Simulation summary

Crystal  Symmetry  Functional  Result
Ni3Sn3Sb  Cm  PET-OMat-S (machine-learned potential)  unit cell volume 256.0 Å³; number of formula units Z 2
NaBe₂BC₂  Pnma, orthorhombic  r²SCAN  unit cell volume (Z = 4) 248.9 Å³
GeSi₂  Cmcm, orthorhombic  PBEsol  unit cell volume (Z = 4) 202.0 Å³; volume per atom 16.84 Å³
Li5Ag  C2/m  PBEsol  unit cell volume 206.5 Å³; number of atoms in the cell 12